Computed values

At the r²SCAN+rVV10 level, a small hole polaron in InSbSe (space group No. 6) (remark: no self-trapped carrier was found) shows a trapping energy E_trap of 0.00 eV.
At the r²SCAN+rVV10 level, an excess electron self-trapped as a small polaron in CuInGeSe4 (space group No. 82) (remark: no self-trapped carrier was found) shows a trapping energy E_trap of 0.00 eV.